{"formula": "Hg3O2(SO4) (basic mercuric sulfate)", "sg": "P3_121", "xc": "HSE06", "theoretical smallest direct gap [eV]": 2.36, "theoretical electronic band gap E_g with SOC included [eV]": 2.11, "theoretical minimum vertical band gap in the presence of SOC [eV]": 2.29}
{"formula": "Sr2PdAl", "sg": "R3m", "xc": "r2SCAN+rVV10", "bulk modulus B [GPa]": 24}
{"formula": "ThNiIn", "sg": "P-62m", "xc": "r²SCAN", "real part of the dielectric constant at a wavelength of 633 nm": -0.07, "ε_2 at 633 nm": 29}
{"formula": "RbLiMoO4 (rubidium lithium molybdate)", "sg": "Cc", "case": "zinc on the lithium site (Zn_Li), 1 in 4", "xc": "GW (G0W0@r2SCAN)", "theoretical largest E_g near the Fermi energy [eV]": 3.970, "theoretical gap between the highest occupied and lowest unoccupied levels [eV]": 2.207}
{"formula": "Ti4Pt2Ga5", "sg": "P2/m", "xc": "r²SCAN", "Ga 4p electron count per atom (filled states)": 2.3, "centroid of the occupied Ga 4p PDOS (E_F = 0) [eV]": -3.47}
{"formula": "V4SnC2Sb", "sg": "P-6m2", "case": "121Sb Mössbauer effect", "xc": "r²SCAN", "chemical isomer shift of antimony with respect to InSb [mm/s]": -0.06, "electric quadrupole interaction parameter eQV_zz for antimony [mm/s]": 11.26, "V_zz(Sb) [×10²¹ V/m²]": -25.7, "antimony electric field gradient (EFG) asymmetry parameter": 0.00}
{"formula": "CaMn3Ge2", "sg": "P6_3/mmc", "xc": "r²SCAN", "remark": "metallic, and in good metals electrons carry most of the heat", "bulk-to-shear modulus ratio": 1.73, "longitudinal sound velocity [km/s]": 4.46, "transverse speed of sound [km/s]": 2.55, "Debye-averaged speed of sound [km/s]": 2.83, "Debye temperature (Θ_D) [K]": 318, "κ_ph,min [W/m·K]": 0.76}
{"formula": "ZrS2Br2", "sg": "C2/m", "xc": "r2SCAN+rVV10", "shear modulus [GPa]": 13, "Young's modulus E [GPa]": 32}
{"formula": "CaV2Ru3", "sg": "P4/mmm", "xc": "r²SCAN", "mean atomic volume [Å³/atom]": 15}
{"formula": "RbInThBr6", "sg": "P-31c", "xc": "r2SCAN + spin-orbit coupling", "valence-band spin splitting Δ_v [meV]": 0.00, "spin-splitting parameter α of the valence band [eV Å]": 0.00, "conduction-band spin splitting Δ_c [meV]": 0.00, "conduction band spin splitting parameter α_c [eV Å]": 0.00}
{"formula": "CrWCN", "sg": "P3m1", "case": "(11-20) surface, 7.0 Å film", "xc": "optB86b-vdW", "vacuum work function [eV]": 4.9}
{"formula": "PdPt5Cu2", "sg": "I4/mmm", "xc": "r²SCAN", "highest Γ-point phonon frequency of the simulation cell [cm⁻¹]": 237.2, "mixing enthalpy with respect to Pm-3m Pd3Cu and Pm-3m Pt3Cu [meV atom⁻¹]": -4.822}